DFT results

Q: What does SevenNet-l3i5+D3(BJ) (machine-learned potential) give for α-Ga2O3 (R-3c)?
A: The unit cell volume (hexagonal axes, Z = 6) is 296.9 Å³.

Task: estimate the r2SCAN result for HgTa2O6 (P42/mnm).
Answer: unit cell volume (18 atoms) 230.8 Å³